Simulation summary

crystal & space group & theory & result \\
\hline
CuCd$_{2}$GaSe$_{2}$S$_{2}$ & Cm & r2SCAN+rVV10 & volume of the unit cell 368.6 Å³; number of formula units Z 2 \\
TiAuCu2 & Fm-3m & OFR2 & unit cell volume 219.1 Å³; number of atoms in the cell 16 \\
A15 Ti$_{3}$Au & - & DFT-PBEsol & unit cell volume (8 atoms) 128.0 Å³; volume per atom 16.00 Å³ \\
NiSiAs & F$\bar{4}$3m & SevenNet-0 (machine-learned potential) & volume of the conventional unit cell (Z = 4) 178.2 Å³; volume per atom 14.85 Å³ \\
Li$_{3}$Al$_{2}$ & R$\bar{3}$m & RPBE & cell volume V (hexagonal axes, Z = 3) 250.1 Å³ \\
HfTi$_{3}$Bi$_{3}$ & R$\bar{3}$ & DFT-r2SCAN & volume of the unit cell (hexagonal axes, 42 atoms) 1016 Å³; volume per atom 24.18 Å³ \\
VW & Cmmm & DFT-HSE06 & volume of the unit cell 57.95 Å³; number of atoms in the cell 4 \\
rock-salt InAs & Fm-3m & MACE-MPA-0 (machine-learned potential) & conventional cell volume 187.1 Å³; number of formula units Z 4 \\
CuCo$_{3}$O$_{4}$ & C2/m & r2SCAN+U & conventional cell volume 370.9 Å³; number of formula units Z 4 \\
GaB$_{2}$As$_{3}$ & Cmc2$_{1}$ & DFT-PBEsol & volume of the unit cell (Z = 4) 389.2 Å³; volume per atom 16.22 Å³ \\
ordered Sr$_{0.5}$Ca$_{0.5}$Zr$_{0.5}$Ti$_{0.5}$O$_{3}$ & P$\bar{4}$2c & DFT (LDA) & unit-cell volume 240.2 Å³; number of atoms in the cell 20; volume per atom 12.01 Å³ \\
ZrTiAs & P4/nmm & DFT-r2SCAN & unit cell volume 106.1 Å³; number of atoms in the cell 6 \\